Calculated properties

At the PBEsol+DMFT at 600 K with a fixed double counting level, the niobium vanadium carbide NbV2C2 [R-3m, no. 166] shows a share of the density of states projected onto magnetic ions at the poorer gap edge in dynamical mean-field theory (0 if there is no gap or a wide band sets it) of 0.00 %.
At the PBEsol+DMFT at 600 K level, Cu4FeIn8Mn3O20 [Pmm2, no. 25] (double counting: following, kelvin: 600) shows a share of the density of states projected onto magnetic ions at the poorer gap edge in dynamical mean-field theory (0 if there is no gap or a wide band sets it) of 2 %.
According to PBEsol+DMFT at 600 K with U = 7.7 eV and a fixed double counting, the Co-Ni compound CoNi [R-3m, no. 166] (u: 7.7, double counting: fixed, bands: pbesol, kelvin: 600) has a share of the density of states projected onto magnetic ions at the poorer gap edge in dynamical mean-field theory (0 if there is no gap or a wide band sets it) of 0.00 %.
According to PBEsol+DMFT at 600 K with a fixed double counting, the Fe-Pd compound Fe3Pd13 [Amm2, no. 38] has a share of the density of states projected onto magnetic ions at the poorer gap edge in dynamical mean-field theory (0 if there is no gap or a wide band sets it) of 0.00 %.
At the r2SCAN+DMFT at 600 K with a fixed double counting level, the lanthanum ruthenium germanide LaRu2Ge2 [I4/mmm, no. 139] shows a share of the density of states projected onto magnetic ions at the poorer gap edge in dynamical mean-field theory (0 if there is no gap or a wide band sets it) of 0.00 %.
At the r2SCAN+DMFT at 600 K with a fixed double counting level, the Hf-Mn-Co compound HfMnCo4 [F-43m, no. 216] (double counting: fixed, kelvin: 600) shows a share of the density of states projected onto magnetic ions at the poorer gap edge in dynamical mean-field theory (0 if there is no gap or a wide band sets it) of 0.00 %.
At the r2SCAN+DMFT at 600 K with a fixed double counting level, V3GeC2 [P63/mmc] (double counting: fixed, bands: r2scan, kelvin: 600) shows a share of the density of states projected onto magnetic ions at the poorer gap edge in dynamical mean-field theory (0 if there is no gap or a wide band sets it) of 0.00 %.
At the r2SCAN+DMFT at 600 K with a fixed double counting level, the Co-Rh compound Co3Rh5 [P-4m2, no. 115] (double counting: fixed, bands: r2scan, kelvin: 600) shows a share of the density of states projected onto magnetic ions at the poorer gap edge in dynamical mean-field theory (0 if there is no gap or a wide band sets it) of 0.00 %.
According to r2SCAN+DMFT at 600 K with a fixed double counting, the tantalum iron silicide TaFe4Si [Cmc2_1, no. 36] (double counting: fixed, kelvin: 600) has a share of the density of states projected onto magnetic ions at the poorer gap edge in dynamical mean-field theory (0 if there is no gap or a wide band sets it) of 0.00 %.
At the PBEsol+DMFT at 600 K with a fixed double counting level, C15 Co2Hf [Fd-3m, no. 227] shows a share of the density of states projected onto magnetic ions at the poorer gap edge in dynamical mean-field theory (0 if there is no gap or a wide band sets it) of 0.00 %.
At the r2SCAN+DMFT at 600 K level, the iridium vanadium oxide IrV2O6 [P321, no. 150] (double counting: following, bands: r2scan, kelvin: 600) shows a share of the density of states projected onto magnetic ions at the poorer gap edge in dynamical mean-field theory (0 if there is no gap or a wide band sets it) of 0.00 %.
According to r2SCAN+DMFT at 600 K with a fixed double counting, calcium ferrite-type NaO4Ti2 has a share of the density of states projected onto magnetic ions at the poorer gap edge in dynamical mean-field theory (0 if there is no gap or a wide band sets it) of 0.00 %.